Computed values

Within r2SCAN shifted to the HSE06 gap, Fe2CrSe4 (iron chromium selenide) in Cm is found to have a refractive index at 589 nm (at 50° from a) of 3.75, a refractive index at 589 nm (along b) of 3.67 and a refractive index at 589 nm (at 20° from c) of 3.90. K2NaLuP2 (potassium sodium lutetium phosphide) in Ibam was studied in r2SCAN+rVV10, where its mean electron effective mass equals 1.00 m_e. Cu2CdSnSeS3 in Cm was studied in r²SCAN, where its density equals 5.04 g/cm³, its energy above competing phases equals 18 meV/atom and its cohesive energy equals 3.43 eV/atom. Sc3Co in P63/mmc was studied in r2SCAN+rVV10, where its formation energy equals 0.1 eV/atom. The (10-11) surface of SrLaPd4In2 in P-6m2 (ending in Pd over Pd) was studied in r²SCAN, where its work function equals 4.1 eV. BaAu2SnSe3S in P1 was studied in r2SCAN + SOC (remark: The undoped crystal's own electrons and holes change the coefficient by 10 μV/K or more up to 10¹⁸ per cm³ at 900 K, and the second set's often at heavier doping and lower temperature too. Those values hang on the gap, and on giving electrons and holes the same relaxation time. r2SCAN usually makes a gap too narrow. HSE06 gives these bands a gap of 1.29 eV), where its undoped Seebeck coefficient (best conducting, 600 K) equals 300 μV/K, its undoped Seebeck coefficient (best conducting, 900 K) equals 310 μV/K, its undoped Seebeck coefficient (second, 600 K) equals 44 μV/K, its undoped Seebeck coefficient (second, 900 K) equals 141 μV/K, its undoped Seebeck coefficient (third, 600 K) equals -554 μV/K and its undoped Seebeck coefficient (third, 900 K) equals -294 μV/K. intermetallic Pd2SnBi in Pbcm was studied in r²SCAN, where its volume equals 21 Å³/atom. Within r²SCAN, Rb2Cr3As3 (rubidium chromium arsenide) in Amm2 (remark: metallic, and in good metals electrons carry most of the heat) is found to have a bulk over shear modulus of 1.54, a longitudinal sound speed of 3.59 km/s, a transverse sound speed of 2.12 km/s, a mean sound speed of 2.35 km/s, a Debye temperature of 237 K and a minimum lattice thermal conductivity of 0.50 W/(m K).